DFT results

[PBEsol] SnVW (I4/mmm): unit-cell volume (12 atoms) = 211.2 Å³, volume per atom = 17.60 Å³
[PBEsol] C4Mo2SiV (P3m1): unit-cell volume = 93.17 Å³, number of atoms in the cell = 8
[r²SCAN+rVV10] Ga20La21 (Cmmm): unit-cell volume = 2338 Å³, number of atoms in the cell = 82, volume per atom = 28.51 Å³
[rigid-ion Morse (force field)] SiGe3O8 (Immm): unit-cell volume = 219.5 Å³, number of formula units Z = 2